With r2SCAN, we obtain for LiO4ScZn2 (space group I-42m) an electron effective mass of 0.41 m_e.

Calculations on FLiNb2O6Yb (space group I-4m2) with r2SCAN yield a L* of 37, a CIELAB a* of 0.00, a b* value of -4 and a chroma C* of 4.

Calculations on a Si substitutional on O in melt-quenched amorphous AlHfO (atomic ratio Al:Hf:O = 25:12.5:62.5) (mean over sites) with HSE06 (remark: this method missed its lab check; a learned potential made the glass) yield a vertical (Franck–Condon) +1 → +2 transition level above the VBM of 2.13 eV, a vertical trap depth below the conduction band edge for q = +1 → +2 of 3.60 eV, a vertical (Franck–Condon) +1 → 0 transition level above the VBM of 5.00 eV, a vertical trap depth below the conduction band edge for q = +1 → 0 of 0.73 eV, a vertical (Franck–Condon) 0 → +1 transition level above the VBM of 2.45 eV and a vertical trap depth below the conduction band edge for q = 0 → +1 of 3.28 eV.

With r2SCAN, we obtain for La3SbTe2 (space group Immm) a D(E) averaged from about 0.2 eV below to about 0.2 eV above E_F of 0.545 states/eV per atom.

Calculations on CaNi2B (space group P6222) with r2SCAN yield a per-atom electron population of the occupied Ni(3d) states of 8.9, an E_F-referenced center of mass of the occupied Ni 3d partial DOS of -1.98 eV, a per-atom electron population of the occupied B(2p) states of 2.8 and an E_F-referenced center of mass of the occupied B 2p partial DOS of -3.11 eV.

With rev-vdW-DF2, we obtain for MgPd6Ta (space group P4/mmm) a volume of 15.4 A^3/atom.

Calculations on Ge2O6Zr (space group P-31m) with r2SCAN+SOC yield a hole-band spin splitting of 0.00 meV, a valence-band spin-splitting constant of 0.00 eV Å, a SOC-induced conduction-band spin splitting of 0.00 meV and a conduction-band spin-splitting coefficient α of 0.00 eV Å.

Calculations on B3InO6 (space group C2) with r2SCAN yield a volume of 12.0 A^3/atom.

With r2SCAN+rVV10, we obtain for the R3m NiS (11-20)/Im-3m W (110) interface a work of separation of 3.65 J m-2, a minimum atom–atom distance between film and substrate of 2.42 Å and a contact potential difference Φ(NiS) − Φ(W) of 0.801 eV.

Calculations on ErRb2TbTe4 (space group P2/m) with r2SCAN+rVV10 yield an E_f of -1.64 eV atom⁻¹.

With r2SCANh, we obtain for NaCd2AlSe3S (space group Cm) a computed band-gap energy of 2.55 eV.

Calculations on C6H6NO6PZn (space group P2_1/m) with r2SCAN+rVV10 yield an electron effective mass along an axis tilted 5 degrees from [101] of 9.1 m_e and an electron m* (∥ b) of 9.9 m_e.